DFT results

## ordered Mg0.5Zn0.5Se0.5S0.5 in P3m1
r2SCAN results
valence-band hole effective mass within the ab plane: 0.68 m_e
hole effective mass along the c axis: 5.4 m_e

## Ag2Cs3F9K in P-3m1
r2SCAN results
valence-band hole effective mass within the ab plane: 4.9 m_e
hole effective mass along the c axis: 8.4 m_e

## CuScSe2 in Pnma
r2SCAN results
b-axis hole effective mass: 0.43 m_e
hole effective mass along the c axis: 0.71 m_e
hole effective mass along the a axis: 0.82 m_e

## C18H20N8NiO2 in P-1
r²SCAN+rVV10 results
hole effective mass along the a axis: 4.1 m_e

## huntite-type B4ErFe3O12 in R32
r²SCAN+U results
valence-band hole effective mass within the ab plane: 3.4 m_e
hole effective mass along the c axis: 4.8 m_e

## BrCuS2 in P21/c
r²SCAN+rVV10 results
hole effective mass along the a axis: 0.89 m_e
b-axis hole effective mass: 1.4 m_e
hole effective mass perpendicular to the ab plane: 7.0 m_e

## BrI2MnRb in I4cm
r²SCAN+U+rVV10 results
valence-band hole effective mass within the ab plane: 0.79 m_e

## TlPd2Se3 in P-3m1
r2SCAN results
valence-band hole effective mass within the ab plane: 0.79 m_e
hole effective mass along the c axis: 0.20 m_e

## F5NaTe in Pnma
r2SCAN results
hole effective mass along the c axis: 5.4 m_e
hole effective mass along the a axis: 7.0 m_e
b-axis hole effective mass: 8.0 m_e

## LaTaRh2Sb2 in Pmn21
r2SCAN results
hole effective mass along the c axis: 0.69 m_e
hole effective mass along the a axis: 1.8 m_e
b-axis hole effective mass: 24 m_e

## scheelite LuO4V
r2SCAN results
valence-band hole effective mass within the ab plane: 2.3 m_e
hole effective mass along the c axis: 12 m_e

## Tl3UNp2Te6 in C2/m
r²SCAN+rVV10 results
mh at 3° to [100]: 0.66 m_e
b-axis hole effective mass: 0.79 m_e
mh* (3° from c*): 8.1 m_e